## ussingite (Na$_{2}$AlSi$_{3}$O$_{8}$(OH))
G0W0@r2SCAN, before the exciton results
calculated band gap by G0W0, before the exciton: 8.39 eV